Calculated properties

β-digallium triselenide (Cc) by ensemble Monte Carlo (on r2SCAN's valleys corrected by HSE06) => drift velocity of electrons at 100 kV/cm 0.92 10⁷ cm/s